DFT results

Task: estimate the r2SCAN result for orthorhombic Al2 Fe3 Si4 (Cmcm).
Answer: volume of the unit cell (36 atoms) 438.5 Å³ and volume per atom 12.18 Å³

Task: estimate the rVV10 result for beta-oxygen (R-3m).
Answer: conventional cell volume (hexagonal axes, 6 atoms) 106.0 Å³

Task: estimate the LDA result for Lu3InGaN5 (R3m).
Answer: unit-cell volume (hexagonal axes, 30 atoms) 356.9 Å³

Q: What does r2SCAN give for hexagonal Co1 La1 Zn1 (P-6m2) (remark: doubtful: a missing or small moment may come from starting with too little spin, or none)?
A: The cell volume V is 61.81 Å³ and the number of formula units Z is 1.

Q: What does r2SCAN give for LaGaO2 (P21)?
A: The unit cell volume is 1223 Å³, the number of atoms in the cell is 72 and the volume per atom is 16.98 Å³.

Task: estimate the TM result for tetragonal Ca1 Fe1 P2 Rh1 (I-4m2).
Answer: unit cell volume (Z = 2) 146.3 Å³

Q: What does PBE give for fluorite-type platinum dialuminide?
A: The unit cell volume is 210.1 Å³ and the number of atoms in the cell is 12.

Q: What does r²SCAN+rVV10 give for orthorhombic sodium monophosphide (P2₁2₁2₁)?
A: The cell volume V is 331.7 Å³ and the number of formula units Z is 8.

Q: What does r²SCAN+U give for cubic Ni1 O6 Rh1 Sr2 (Fm-3m)?
A: The cell volume V (40 atoms) is 480.8 Å³.

Task: estimate the r²SCAN+D3(BJ)-ATM result for Y4AlCl5 (C2/m).
Answer: volume of the conventional unit cell (Z = 2) 538.2 Å³

Q: What does SevenNet-0 (machine-learned potential) give for tetragonal Ni2 S2 Tl1 (I4/mmm)?
A: The unit-cell volume is 185.1 Å³ and the number of formula units Z is 2.

Task: estimate the PET-OMat-S (machine-learned potential) result for rhombohedral Pt3 V1 Y2 (R-3m).
Answer: cell volume (hexagonal axes, 18 atoms) 335.2 Å³

Task: estimate the r2SCAN result for cubic Cd1 Mn2 Te4 (Fd-3m).
Answer: unit cell volume (56 atoms) 1649 Å³

Task: estimate the HSEsol result for Ca7CdZn16Sb16 (C2/m).
Answer: cell volume V 1978 Å³ and number of formula units Z 2

Task: estimate the r2SCAN result for trigonal ordered Ga₀.₅Al₀.₅P (P3m1).
Answer: cell volume 81.51 Å³ and number of atoms in the cell 4

Task: estimate the PBEsol result for Al4N3Sb (Cm).
Answer: unit cell volume (Z = 2) 236.5 Å³

Q: What does r²SCAN+U give for monoclinic Bi3 Fe4 O12 Y1 (Pm)?
A: The volume of the unit cell (20 atoms) is 237.0 Å³.

Task: estimate the PET-OMat-S (machine-learned potential) result for cubic Au1 Co3 N1 (Pm-3m).
Answer: cell volume V (5 atoms) 56.43 Å³

Task: estimate the MEAM (force field) result for rhombohedral Co1 Fe1 (R-3m).
Answer: volume of the conventional unit cell (hexagonal axes) 69.41 Å³ and number of formula units Z 3

Q: What does OFR2 give for orthorhombic Hf1 Li1 N1 O1 (Pmmn)?
A: The cell volume V (8 atoms) is 83.93 Å³ and the volume per atom is 10.49 Å³.

Q: What does r²SCAN+D4 give for orthorhombic C1 Cl6 N1 Sb1 (Cmc2₁)?
A: The cell volume V (Z = 4) is 1023 Å³.

Task: estimate the r2SCAN result for tetragonal Al2 In1 N1 P2 (I-4m2).
Answer: cell volume V 213.3 Å³ and number of atoms in the cell 12

Task: estimate the r2SCAN result for monoclinic Al9 Nb1 Ti2 (C2/m).
Answer: volume of the conventional unit cell 375.9 Å³ and number of atoms in the cell 24

Q: What does PET-OMAD-S (machine-learned potential) give for tetragonal Ba1 P2 Ru2 (I4/mmm)?
A: The volume of the unit cell (10 atoms) is 192.8 Å³.

Task: estimate the LAK result for rhombohedral Ga1 N2 Y1 (R-3m).
Answer: volume of the unit cell (hexagonal axes, Z = 3) 147.1 Å³

Q: What does PBEsol give for Sc4CoAu2Ga (R-3m)?
A: The cell volume (hexagonal axes, Z = 3) is 426.2 Å³.

Task: estimate the MACE-MPA-0 (machine-learned potential) result for rhombohedral Cd1 Hg4 Se2 Te3 (R3m).
Answer: conventional cell volume (hexagonal axes) 1034 Å³ and number of formula units Z 3

Task: estimate the r2SCAN result for orthorhombic Au1 Co2 Ge2 Pd1 (Amm2).
Answer: unit cell volume (12 atoms) 171.6 Å³

Task: estimate the r2SCAN result for orthorhombic Nb5 Sc1 (Cmmm).
Answer: conventional cell volume (12 atoms) 225.5 Å³ and volume per atom 18.79 Å³

Q: What does PBEsol give for ScTa6Nb2 (P-3m1)?
A: The unit-cell volume is 162.3 Å³ and the number of atoms in the cell is 9.

Task: estimate the PET-OMat-S (machine-learned potential) result for tetragonal Au2 La1 Pt1 (I4/mmm).
Answer: unit cell volume 168.4 Å³ and number of formula units Z 2

Task: estimate the LDA result for monoclinic Ca2 Cl6 Pb1 (C2/m).
Answer: volume of the conventional unit cell 449.1 Å³ and number of atoms in the cell 18